According to HSE12s, CoN (Fm-3m) has a net moment per formula unit of 0.00 μB.
At the r²SCAN level, rhombohedral Zn7Pd2Hf3 (R-3m) shows a magnetic moment per formula unit of 2.15 μB.
At the r2SCAN+rVV10 level, monoclinic Bi2Ge2S5 (P21/m) shows a net moment of 0.00 μB/formula unit.
According to r²SCAN, tetragonal W2Al2Sr3O12 (P-4m2) has a net magnetic moment of 0.00 μB/formula unit.